Simulation summary

| formula | space group | system | functional | remark | result | measured |
|---|---|---|---|---|---|---|
| GaGdO$_{3}$ | Pnma, #62 | - | PBE0 | - | volume 11.2 Å³ per atom | - |
| Pt$_{6}$ZnMgSr$_{4}$F$_{36}$ | P1, #1 | - | r2SCAN0 | - | formation energy -2.55 eV per atom | - |
| Co$_{4}$ZrCaP$_{4}$ | P4/mmm, #123 | - | r2SCAN + SOC | - | spin magnetisation 0.25 T | - |
| hexagonal BaAg$_{5}$(10-10)/tetragonal WB(112) | - | - | r2SCAN+rVV10 | - | work of separation 1.92 J/m²; shortest distance across 2.30 Å; contact potential -0.700 eV | - |
| ZnSe | - | ε_[001] = +3%, uniaxial | r2SCAN | - | lowest optical phonon at the zone centre (negative if imaginary) 200.2 cm⁻¹; mean electronic relative permittivity 6.433; long-wavelength refractive index (mean over directions) 2.536 | unstrained ZnSe (F-43m): electronic permittivity = 5.7; unstrained ZnSe (zincblende, F-43m): refractive index = 2.66 (wavelength within 546-633 nm) |
| Ga$_{4}$In$_{5}$Ag | P4/mmm, #123 | - | r2SCAN | - | formation energy 0.09 eV per atom | - |
| SnPdAs | F-43m, #216 | - | r2SCAN | - | states at Fermi level with spin-orbit coupling 0.59 per eV per atom | - |
| CrN2 | P63/mmc | - | PET-OMat-S (machine-learned potential) | - | elastic constant C44 254.3 GPa; Poisson's ratio (Hill average) 0.215; longitudinal speed of sound in a polycrystal 10.85 km/s; transverse speed of sound in a polycrystal 6.538 km/s; elastic Debye temperature 1081 K | - |
| Ca$_{3}$BCNCl$_{2}$ | Pnma, #62 | temp. 600 K | r2SCAN | - | lattice thermal conductivity (a) 1.0 W/(m K); lattice thermal conductivity (b) 2.8 W/(m K); lattice thermal conductivity (c) 1.4 W/(m K) | - |
| Al$_{4}$Ga$_{3}$ZnLa$_{2}$ | P-4m2, #115 | - | r2SCAN | - | quadrupole coupling size (Zn) 16.1 MHz; highest NQR line (Zn) 4.82 MHz | - |
| CaTe$_{2}$O$_{5}$ | P2$_{1}$/c, #14 | native Ca interstitial | HSE06 | further charges may be stable | transition level above valence band (+2/0) 3.59 eV; transition level below conduction band (+2/0) 1.13 eV | - |
| 6H-perovskite Ir$_{2}$NiBa$_{3}$O$_{9}$ | - | neutral O monovacancy, in the oxygen-rich limit | r2SCAN | - | formation energy 2.80 eV | - |
| LiBO2 | I-42d | C on O's site | r2SCAN with HSE06 band edges | - | transition level above valence band (+4/+2) 1.43 eV; transition level below conduction band (+4/+2) 7.79 eV; transition level above valence band (+2/+1) 2.39 eV; transition level below conduction band (+2/+1) 6.82 eV; transition level above valence band (-1/-2) 6.29 eV; transition level below conduction band (-1/-2) 2.92 eV | - |
| VCo$_{4}$NiS$_{8}$ | R3m, #160 | - | r2SCAN | - | magnetic moment 0.00 μB per atom | - |
| Ru$_{3}$Fe | Pmmn, #59 | - | r2SCAN | - | volume 13.1 Å³ per atom | - |
| LuMnVO4 | P4122 | - | r2SCAN | - | formation energy -2.84 eV per atom | - |
| Cu$_{2}$CaO$_{2}$ | I4$_{1}$/amd, #141 | - | r2SCAN shifted to the HSE06 gap | - | refractive index at long wavelengths 2.30; electronic permittivity 5.31; refractive index at 589 nm 2.46; birefringence at long wavelengths 0.082; birefringence at 589 nm 0.136; onset of direct absorption at 1 per μm 2.76 eV | - |
| Bi$_{3}$AsSe$_{3}$ | P2$_{1}$/m, #11 | - | HSE06 + SOC | - | undoped conductivity over relaxation time (best conducting, 300 K) 1.1 ×10¹⁸ per Ω m s; undoped conductivity over relaxation time (best conducting, 600 K) 5.6 ×10¹⁸ per Ω m s; undoped conductivity over relaxation time (best conducting, 900 K) 12 ×10¹⁸ per Ω m s; undoped conductivity over relaxation time (second, 300 K) 0.35 ×10¹⁸ per Ω m s; undoped conductivity over relaxation time (second, 600 K) 2.1 ×10¹⁸ per Ω m s; undoped conductivity over relaxation time (second, 900 K) 5.8 ×10¹⁸ per Ω m s | - |
| Au$_{4}$MgY | C2/m, #12 | - | r2SCAN | - | plasma frequency 5.63 eV; rms Fermi velocity 8.04 ×10⁵ m/s; resistivity times mean free path 13.0 ×10⁻¹⁶ Ω m²; lowest plasma frequency 5.27 eV; highest plasma frequency 6.09 eV; resistivity times mean free path along best axis 10.9 ×10⁻¹⁶ Ω m² | - |
| K2TlCdCl5 | Immm | - | r2SCAN shifted to the HSE06 gap + SOC | - | onset of direct absorption at 1 per μm 4.90 eV; calculated onset above band gap 0.12 eV; onset of direct absorption at 10 per μm 5.31 eV; direct absorption at 589 nm 0.00 per μm; efficiency of an ideal solar cell 0.5 μm thick by direct absorption 0.0 % | - |
| TiZrPb$_{2}$O$_{6}$ | R3m, #160 | Cu dopant on a Ti site | r2SCAN with HSE06 band edges | - | unpaired electrons (charge -1) 2; unpaired electrons (charge -2) 1; unpaired electrons (charge -3) 0.00 | - |
| SrLaAl3O7 | Cmm2 | - | r2SCAN | - | field gradient Vzz (Sr) -6.87 ×10²¹ V/m²; field gradient's asymmetry (Sr) 0.02; quadrupole coupling size (Sr) 50.7 MHz; highest NQR line (Sr) 8.45 MHz; field gradient Vzz (La) -20.0 ×10²¹ V/m²; field gradient's asymmetry (La) 0.29 | - |
| WPuN$_{3}$ | R3c, #161 | - | r2SCAN | - | volume 12.5 Å³ per atom | - |
| Sc$_{11}$Zn$_{2}$CaS$_{10}$ | P4/nmm, #129 | - | r2SCAN | - | volume 18.5 Å³ per atom | - |